Calculations on P2 Pt1 Si3 [P1] with r²SCAN+SOC (remark: The undoped crystal's own electrons and holes change the coefficient by 10 μV/K or more up to 10¹⁹ per cm³ at 900 K, and the second set's often at heavier doping and lower temperature too. Those values hang on the gap, and on giving electrons and holes the same relaxation time. r2SCAN usually makes a gap too narrow. HSE06 gives these bands a gap of 1.00 eV) yield a σ/τ (undoped, 600 K) of 0.0059 ×10¹⁸ per Ω m s and a σ/τ (undoped, 900 K) of 0.11 ×10¹⁸ per Ω m s.

Calculations on Ni4Cu2Zn [C2/m] with DFT (r2SCAN) yield a size of the Zn NMR quadrupolar coupling CQ of 3.58 MHz and a highest zero-field quadrupole resonance frequency of the Zn nuclei of 1.07 MHz.